At the r²SCAN level, GaAg2S3 (Imm2) shows a color coordinate L* of 39, an a* coordinate in CIELAB color space of 3, a CIELAB yellow-blue coordinate b* of -13 and a C* of 14.